First-principles data

| crystal | system | functional | remark | result |
|---|---|---|---|---|
| α-BaHf(PO4)2 | Al substitutional on Hf | hybrid DFT (HSE06) | further charges may be stable | charge-state transition level (0/-) referenced to the VBM 0.92 eV; charge-state transition level (0/-) under the CBM 5.90 eV |
| chalcopyrite zinc germanium arsenide | antisite Zn on the Ge sublattice | r2SCAN with HSE06 band edges | further charges may be stable | charge-state transition level (0/-) referenced to the VBM 0.07 eV; charge-state transition level (0/-) under the CBM 0.96 eV; charge-state transition level (-/2-) referenced to the VBM 0.30 eV; charge-state transition level (-/2-) under the CBM 0.73 eV |